Computed values

Formula & Space group & Method & Remark & Result \\
\hline
TlPd$_3$K$_2$ & R$\bar{3}$m, #166 & r2SCAN meta-GGA & - & conventional cell volume (hexagonal axes) 396.9 Å³; number of formula units Z 3 \\
In$_8$Rh$_{15}$La$_{16}$C & Imm2, #44 & r2SCAN meta-GGA & - & volume of the conventional unit cell (80 atoms) 1862 Å³; volume per atom 23.27 Å³ \\
AgF2H & R-3m & DFT (PBE) & - & unit cell volume (hexagonal axes, Z = 3) 179.7 Å³; volume per atom 14.98 Å³ \\
face-centered cubic Cd & - & SevenNet-0 (machine-learned potential) & - & conventional cell volume (4 atoms) 90.63 Å³; volume per atom 22.66 Å³ \\
CrMn$_5$O$_8$ & C2/m, #12 & r2SCAN+U & - & unit-cell volume (Z = 2) 311.1 Å³ \\
ordered W$_{1.5}$Mo$_{0.5}$Ru & Cmmm, #65 & HSE06 hybrid DFT & - & conventional cell volume 180.0 Å³; number of atoms in the cell 12 \\
Ga4OSe4 & P2/m & r2SCAN meta-GGA & - & conventional cell volume 453.1 Å³; number of atoms in the cell 18 \\
Al$_2$Hf & P6/mmm, #191 & DFT-LDA & - & unit cell volume 50.41 Å³; number of atoms in the cell 3; volume per atom 16.80 Å³ \\
rocksalt SrS & - & PET-OMat-S (machine-learned potential) & - & volume of the unit cell (8 atoms) 222.9 Å³ \\
LiTlCuInS4 & I-4 & r2SCAN meta-GGA & - & conventional cell volume (16 atoms) 359.4 Å³ \\
OsCdMg$_2$O$_6$ & R3, #146 & r2SCAN meta-GGA & - & volume of the unit cell (hexagonal axes) 337.8 Å³; number of formula units Z 3 \\
Ga$_2$Al$_2$NAs$_3$ & Pmm2, #25 & r2SCAN meta-GGA & - & volume of the unit cell 153.3 Å³; number of formula units Z 1 \\
La$_4$SiGeBr$_4$ & P2/m, #10 & PET-MAD-S 1.6+D3(BJ) (machine-learned potential) & - & unit-cell volume 323.4 Å³; number of formula units Z 1 \\
W$_2$AgLaO$_8$ & I$\bar{4}$, #82 & DFT (PBEsol) & - & unit cell volume 328.7 Å³; number of formula units Z 2; volume per atom 13.69 Å³ \\
CaNa$_3$Cs$_4$SbTe$_3$ & C2/m, #12 & HSE06+D3 & - & volume of the conventional unit cell (Z = 4) 1826 Å³ \\
Am$_2$CuKS$_4$ & Cmcm, #63 & r2SCAN meta-GGA & - & unit cell volume 763.2 Å³; number of atoms in the cell 32; volume per atom 23.85 Å³ \\
Pb$_3$AsI$_3$ & P2$_1$/m, #11 & r2SCAN+rVV10 & - & volume of the conventional unit cell (Z = 2) 517.9 Å³; volume per atom 36.99 Å³ \\
RbH8GaN4 & P4/n & DFT (PBEsol) & - & unit cell volume 274.2 Å³; number of atoms in the cell 28 \\
Hg$_2$MgSe$_3$ & Cmc2$_1$, #36 & r2SCAN meta-GGA & - & unit cell volume (Z = 4) 681.8 Å³ \\
VLu$_2$AsS$_8$ & I$\bar{4}$m2, #119 & r2SCAN meta-GGA & - & volume of the unit cell (Z = 2) 566.6 Å³; volume per atom 23.61 Å³ \\
FeCl$_2$ & C2/m, #12 & r2SCAN+rVV10 & not the ground state & unit cell volume 126.6 Å³; number of formula units Z 2; volume per atom 21.10 Å³ \\
LaOAt & P4/nmm, #129 & HSE06+D3 & - & cell volume 169.2 Å³; number of formula units Z 2; volume per atom 28.20 Å³ \\
Al$_3$Sr$_2$Ge & R$\bar{3}$m, #166 & DFT-LDA & - & unit cell volume (hexagonal axes, 18 atoms) 388.4 Å³ \\
CdMg3S4 & Pmm2 & MACE-MPA-0 (machine-learned potential) & - & volume of the unit cell 191.4 Å³; number of atoms in the cell 8 \\